Calculated properties

Q: What does r²SCAN+rVV10 give for C₄H₈ErNO₈ in P2₁?
A: The avg. Bader charge (N) is -1.18 e, the avg. Bader charge (H) is 0.30 e, the avg. Bader charge (Er) is 2.33 e, the avg. Bader charge (C) is 1.70 e and the avg. Bader charge (O) is -1.29 e.

Task: estimate the r²SCAN result for Sc₂NbAlB₈ in P6/mmm.
Answer: Nb quadrupolar coupling constant CQ (absolute value) 19.5 MHz, highest nuclear quadrupole resonance frequency of niobium 3.25 MHz, principal EFG component Vzz at the Al site 0.26 ×10²¹ V/m², asymmetry parameter η of the Al EFG tensor 0.00, Al quadrupolar coupling constant CQ (absolute value) 0.918 MHz and highest nuclear quadrupole resonance frequency of aluminum 0.275 MHz

Q: What does r²SCAN+rVV10 give for La₆Se₅S in C2/m?
A: The centre of gravity of the occupied S 3p states with respect to the Fermi energy is -4.76 eV.

Task: estimate the r²SCAN shifted to the HSE06 gap result for ZrTiRh₂Sb₂ in Pm.
Answer: static refractive index n(0) 3.91, high-frequency relative permittivity 15.3, refractive index n (λ = 589 nm) 5.09, optical birefringence (λ → ∞) 0.008, birefringence Δn at 589 nm 0.071 and threshold energy for direct absorption of 1 per micrometer 2.05 eV